Computed values

SnGeSi<sub>2</sub>O<sub>8</sub> (Imm2); SevenNet-l3i5 (machine-learned potential); unit-cell volume: 229.0 Å³; number of atoms in the cell: 24
CoNiCu<sub>10</sub> (C2/m); DFT-HSE06; unit-cell volume: 285.2 Å³; number of formula units Z: 2; volume per atom: 11.88 Å³